DFT results

Ti5Fe4Au in P4/mmm
functional: optB88-vdW
volume of the conventional unit cell: 137.2 Å³
number of atoms in the cell: 10
volume per atom: 13.72 Å³

Mo3N4 in Pm-3m
functional: PBEsol
unit cell volume: 72.17 Å³
number of atoms in the cell: 7